Calculated properties

- monoclinic elemental silicon (Si) [P21/m]: r²SCAN Fröhlich electron-phonon coupling parameter for holes 0.004, h⁺ polaron binding energy 0.16 meV, average energy of the polar longitudinal-optic modes 38 meV